Simulation summary

crystal & symmetry & system & functional & result \\
\hline
Y$_2$In$_3$SnTe$_6$ & C2/m & - & r2SCAN+rVV10 & nearest neighbours (Y–Te) 3.07 Å; nearest neighbours (Sn–Te) 3.17 Å; nearest neighbours (In–Te) 3.19 Å \\
cobalt metaborate & C2/c & - & r2SCAN+U & Neel temperature 30 K; mean field temperature 45 K; Curie Weiss temperature 1.8 K; magnon bandwidth 12 meV; fastest magnon speed 2.8 km/s; slowest magnon speed 1.3 km/s \\
CaAuScSe$_3$ & P2$_1$/m & holes & HSE06 with spin–orbit coupling & Seebeck coefficient at 300 K (doping 1e+18 per cm³) 367 μV/K; Seebeck coefficient at 300 K (doping 1e+19 per cm³) 231 μV/K; Seebeck coefficient at 300 K (doping 1e+20 per cm³) 81 μV/K \\
Cs$_6$Li$_5$AlAs$_2$Te$_2$S$_2$ & Pccm & - & r2SCAN+rVV10 & density 4.14 g/cm³; energy above competing phases 50 meV/atom; cohesive energy 3.02 eV/atom \\